monoclinic TlOsOCl$_4$ [C2/m]
functional: r2SCAN+rVV10
electron occupation of the 2p subshell per oxygen atom: 4.7
DOS-weighted average of E − E$_{VBM}$ over occupied O 2p states: -4.92 eV
electron occupation of the 3p subshell per chlorine atom: 5.3
DOS-weighted average of E − E$_{VBM}$ over occupied Cl 3p states: -3.08 eV

rhombohedral Nb$_2$MoSe$_4$S$_2$ [R3m]
functional: r2SCAN+rVV10
electron occupation of the 4d subshell per niobium atom: 4.1
niobium 4d band centre (filled states only, Fermi level at zero): -2.87 eV
electron occupation of the 4d subshell per molybdenum atom: 5.0
molybdenum 4d band centre (filled states only, Fermi level at zero): -3.56 eV
electron occupation of the 4p subshell per selenium atom: 4.3
selenium 4p band centre (filled states only, Fermi level at zero): -2.97 eV

rhombohedral LaZr$_3$F$_{15}$ [R3m]
functional: r2SCAN
electron occupation of the 5d subshell per lanthanum atom: 0.9
DOS-weighted average of E − E$_{VBM}$ over occupied La 5d states: -2.80 eV
electron occupation of the 4f subshell per lanthanum atom: 0.2
DOS-weighted average of E − E$_{VBM}$ over occupied La 4f states: -2.02 eV
electron occupation of the 4d subshell per zirconium atom: 1.4
DOS-weighted average of E − E$_{VBM}$ over occupied Zr 4d states: -2.91 eV

tetragonal La$_6$InBi [P4/mmm]
functional: r2SCAN
electron occupation of the 5d subshell per lanthanum atom: 2.3
lanthanum 5d band centre (filled states only, Fermi level at zero): -1.17 eV
electron occupation of the 4f subshell per lanthanum atom: 0.1
lanthanum 4f band centre (filled states only, Fermi level at zero): -0.84 eV
electron occupation of the 5s subshell per indium atom: 1.2
indium 5s band centre (filled states only, Fermi level at zero): -5.24 eV

La5AuIn4 [P4/mmm]
functional: r2SCAN
electron occupation of the 5d subshell per lanthanum atom: 2.2
lanthanum 5d band centre (filled states only, Fermi level at zero): -1.85 eV
electron occupation of the 4f subshell per lanthanum atom: 0.1
lanthanum 4f band centre (filled states only, Fermi level at zero): -1.20 eV
electron occupation of the 5d subshell per gold atom: 9.6
gold 5d band centre (filled states only, Fermi level at zero): -4.85 eV

hexagonal BaIrGa [P6$_3$/mmc]
functional: r2SCAN
electron occupation of the 5p subshell per barium atom: 5.9
barium 5p band centre (filled states only, Fermi level at zero): -13.62 eV
electron occupation of the 5d subshell per iridium atom: 8.4
iridium 5d band centre (filled states only, Fermi level at zero): -2.21 eV
electron occupation of the 4s subshell per gallium atom: 1.4
gallium 4s band centre (filled states only, Fermi level at zero): -6.67 eV

rhombohedral K$_7$SrGd$_2$B$_{15}$O$_{30}$ [R32]
functional: r2SCAN
electron occupation of the 3p subshell per potassium atom: 6.0
DOS-weighted average of E − E$_{VBM}$ over occupied K 3p states: -11.52 eV
electron occupation of the 5d subshell per gadolinium atom: 1.1
DOS-weighted average of E − E$_{VBM}$ over occupied Gd 5d states: -2.71 eV
electron occupation of the 4f subshell per gadolinium atom: 7.1
DOS-weighted average of E − E$_{VBM}$ over occupied Gd 4f states: -1.62 eV

tetragonal V$_3$FePt$_{12}$ [P4/mmm]
functional: r2SCAN
electron occupation of the 3d subshell per vanadium atom: 3.7
vanadium 3d band centre (filled states only, Fermi level at zero): -2.22 eV
electron occupation of the 3d subshell per iron atom: 6.3
iron 3d band centre (filled states only, Fermi level at zero): -4.33 eV
electron occupation of the 5d subshell per platinum atom: 8.9
platinum 5d band centre (filled states only, Fermi level at zero): -3.85 eV

tetragonal Cs$_2$MgCdBi$_2$ [P$\bar{4}$m2]
functional: r2SCAN+rVV10
electron occupation of the 6p subshell per bismuth atom: 4.7
DOS-weighted average of E − E$_{VBM}$ over occupied Bi 6p states: -1.68 eV

trigonal PtAgAu [P3m1]
functional: r2SCAN
electron occupation of the 5d subshell per platinum atom: 9.1
platinum 5d band centre (filled states only, Fermi level at zero): -2.75 eV
electron occupation of the 4d subshell per silver atom: 9.9
silver 4d band centre (filled states only, Fermi level at zero): -4.61 eV
electron occupation of the 5d subshell per gold atom: 9.7
gold 5d band centre (filled states only, Fermi level at zero): -4.37 eV

monoclinic Sc$_2$Br$_2$Cl [C2/m]
functional: r2SCAN+rVV10
electron occupation of the 3d subshell per scandium atom: 1.7
DOS-weighted average of E − E$_{VBM}$ over occupied Sc 3d states: -2.06 eV
electron occupation of the 4p subshell per bromine atom: 5.4
DOS-weighted average of E − E$_{VBM}$ over occupied Br 4p states: -4.48 eV
electron occupation of the 3p subshell per chlorine atom: 5.4
DOS-weighted average of E − E$_{VBM}$ over occupied Cl 3p states: -5.96 eV

orthorhombic BaCo$_2$Ga$_3$ [Cmcm]
functional: r2SCAN
electron occupation of the 5p subshell per barium atom: 5.9
barium 5p band centre (filled states only, Fermi level at zero): -13.64 eV
electron occupation of the 3d subshell per cobalt atom: 7.8
cobalt 3d band centre (filled states only, Fermi level at zero): -2.23 eV
electron occupation of the 4s subshell per gallium atom: 1.2
gallium 4s band centre (filled states only, Fermi level at zero): -6.75 eV

La2Pd4In3 [Cmce]
functional: r2SCAN
electron occupation of the 5d subshell per lanthanum atom: 2.0
lanthanum 5d band centre (filled states only, Fermi level at zero): -2.53 eV
electron occupation of the 4f subshell per lanthanum atom: 0.2
lanthanum 4f band centre (filled states only, Fermi level at zero): -2.09 eV
electron occupation of the 4d subshell per palladium atom: 9.3
palladium 4d band centre (filled states only, Fermi level at zero): -3.27 eV

hexagonal Sc$_3$Ru$_3$Ga$_2$B [P$\bar{6}$2m]
functional: r2SCAN
electron occupation of the 4p subshell per gallium atom: 2.4
gallium 4p band centre (filled states only, Fermi level at zero): -2.27 eV
electron occupation of the 2p subshell per boron atom: 2.5
boron 2p band centre (filled states only, Fermi level at zero): -3.51 eV

Cu3(P2O7)2 [P21/c]
functional: r2SCAN
electron occupation of the 3d subshell per copper atom: 9.0
copper 3d band centre (filled states only, Fermi level at zero): -2.84 eV
electron occupation of the 3p subshell per phosphorus atom: 1.1
phosphorus 3p band centre (filled states only, Fermi level at zero): -6.04 eV
electron occupation of the 2p subshell per oxygen atom: 5.0
oxygen 2p band centre (filled states only, Fermi level at zero): -3.75 eV

rhombohedral C$_{36}$H$_{30}$Cl$_6$Te$_3$ [R$\bar{3}$]
functional: r2SCAN+rVV10
electron occupation of the 2p subshell per carbon atom: 3.1
electron occupation of the 1s subshell per hydrogen atom: 0.7
DOS-weighted average of E − E$_{VBM}$ over occupied H 1s states: -5.37 eV
electron occupation of the 5s subshell per tellurium atom: 1.8
DOS-weighted average of E − E$_{VBM}$ over occupied Te 5s states: -10.51 eV
electron occupation of the 5p subshell per tellurium atom: 3.0

monoclinic Mg$_4$SnBi [C2/c]
functional: r2SCAN
electron occupation of the 5s subshell per tin atom: 1.7
tin 5s band centre (filled states only, Fermi level at zero): -8.10 eV
electron occupation of the 5p subshell per tin atom: 4.4
tin 5p band centre (filled states only, Fermi level at zero): -2.83 eV
electron occupation of the 6s subshell per bismuth atom: 1.9
bismuth 6s band centre (filled states only, Fermi level at zero): -11.64 eV

tetragonal BaLa$_5$In$_4$ [P4/mmm]
functional: r2SCAN
electron occupation of the 5s subshell per indium atom: 1.2
indium 5s band centre (filled states only, Fermi level at zero): -5.35 eV
electron occupation of the 5p subshell per indium atom: 1.9
indium 5p band centre (filled states only, Fermi level at zero): -1.46 eV

hexagonal Zr$_2$V$_3$Fe [P6$_3$/mmc]
functional: r2SCAN
electron occupation of the 4d subshell per zirconium atom: 3.2
zirconium 4d band centre (filled states only, Fermi level at zero): -1.49 eV
electron occupation of the 3d subshell per vanadium atom: 3.9
vanadium 3d band centre (filled states only, Fermi level at zero): -1.40 eV
electron occupation of the 3d subshell per iron atom: 6.8
iron 3d band centre (filled states only, Fermi level at zero): -2.43 eV

orthorhombic MgIrB$_4$ [Pbam]
functional: r2SCAN
electron occupation of the 5d subshell per iridium atom: 7.7
iridium 5d band centre (filled states only, Fermi level at zero): -4.47 eV
electron occupation of the 2p subshell per boron atom: 2.7
boron 2p band centre (filled states only, Fermi level at zero): -5.46 eV

monoclinic Cs$_4$HI$_2$Br [P2/m]
functional: r2SCAN+rVV10
electron occupation of the 4p subshell per bromine atom: 5.8
DOS-weighted average of E − E$_{VBM}$ over occupied Br 4p states: -2.30 eV

monoclinic CoIrBi$_6$ [C2/m]
functional: r2SCAN+rVV10
electron occupation of the 6p subshell per bismuth atom: 3.2
bismuth 6p band centre (filled states only, Fermi level at zero): -2.72 eV

tetragonal Y$_2$Hf$_2$O$_5$Se$_2$ [I4/mmm]
functional: r2SCAN
electron occupation of the 4p subshell per selenium atom: 4.7
DOS-weighted average of E − E$_{VBM}$ over occupied Se 4p states: -1.81 eV

Na3As-type sodium antimonide
functional: r2SCAN+rVV10
electron occupation of the 5s subshell per antimony atom: 1.7
DOS-weighted average of E − E$_{VBM}$ over occupied Sb 5s states: -7.87 eV
electron occupation of the 5p subshell per antimony atom: 4.8
DOS-weighted average of E − E$_{VBM}$ over occupied Sb 5p states: -0.93 eV

trigonal PbMnBr$_6$ [P$\bar{3}$1m]
functional: r2SCAN+U+rVV10
electron occupation of the 6s subshell per lead atom: 2.0
DOS-weighted average of E − E$_{VBM}$ over occupied Pb 6s states: -6.64 eV
electron occupation of the 6p subshell per lead atom: 1.4
electron occupation of the 3d subshell per manganese atom: 5.2
DOS-weighted average of E − E$_{VBM}$ over occupied Mn 3d states: -4.38 eV
electron occupation of the 4p subshell per bromine atom: 5.3

tetragonal Ni$_6$AlAs [P4/mmm]
functional: r2SCAN
electron occupation of the 4p subshell per arsenic atom: 3.6
arsenic 4p band centre (filled states only, Fermi level at zero): -5.83 eV

monoclinic YbThGe$_2$O$_7$ [C2]
functional: r2SCAN
electron occupation of the 5d subshell per ytterbium atom: 0.8
ytterbium 5d band centre (filled states only, Fermi level at zero): -6.82 eV
electron occupation of the 4f subshell per ytterbium atom: 13.8
electron occupation of the 6d subshell per thorium atom: 1.3
thorium 6d band centre (filled states only, Fermi level at zero): -7.34 eV

rhombohedral chromium gallium carbide (Cr$_2$GaC) [R3m]
functional: r2SCAN
electron occupation of the 2p subshell per carbon atom: 3.2
carbon 2p band centre (filled states only, Fermi level at zero): -4.86 eV

tetragonal La$_3$Co$_2$(CN)$_2$N [I4/mmm]
functional: r2SCAN
electron occupation of the 5d subshell per lanthanum atom: 1.6
lanthanum 5d band centre (filled states only, Fermi level at zero): -3.11 eV
electron occupation of the 4f subshell per lanthanum atom: 0.2
lanthanum 4f band centre (filled states only, Fermi level at zero): -2.48 eV
electron occupation of the 3d subshell per cobalt atom: 7.8
cobalt 3d band centre (filled states only, Fermi level at zero): -2.01 eV

Ba2GeBr6 [P21/c]
functional: r2SCAN+rVV10
electron occupation of the 5p subshell per barium atom: 6.0
DOS-weighted average of E − E$_{VBM}$ over occupied Ba 5p states: -12.26 eV
electron occupation of the 4s subshell per germanium atom: 2.0
DOS-weighted average of E − E$_{VBM}$ over occupied Ge 4s states: -6.07 eV
electron occupation of the 4p subshell per germanium atom: 1.7
electron occupation of the 4p subshell per bromine atom: 5.6

orthorhombic FeRh$_6$Ga$_5$ [Cmmm]
functional: r2SCAN
electron occupation of the 4p subshell per gallium atom: 2.1
gallium 4p band centre (filled states only, Fermi level at zero): -4.79 eV

orthorhombic Eu$_3$Rh$_8$B$_6$ [Fmmm]
functional: r2SCAN
electron occupation of the 5d subshell per europium atom: 1.6
europium 5d band centre (filled states only, Fermi level at zero): -3.42 eV
electron occupation of the 4f subshell per europium atom: 6.8
europium 4f band centre (filled states only, Fermi level at zero): -0.39 eV
electron occupation of the 4d subshell per rhodium atom: 8.1
rhodium 4d band centre (filled states only, Fermi level at zero): -3.32 eV